{"compound": "SrHfO3(010)/SrTiO3(110) stack, fit 4", "method": "r2SCAN+rVV10 with HSE06 band edges", "VBO (SrHfO3 − SrTiO3) [eV]": 0.0566, "CBO (SrHfO3 − SrTiO3) [eV]": 2.46}
{"compound": "Si2N2O(110)/rhombohedral Ga2O3(01-12) stack", "method": "r2SCAN+rVV10 with HSE06 band edges", "VBO (Si2N2O − Ga2O3) [eV]": 1.02, "CBO (Si2N2O − Ga2O3) [eV]": 3.04}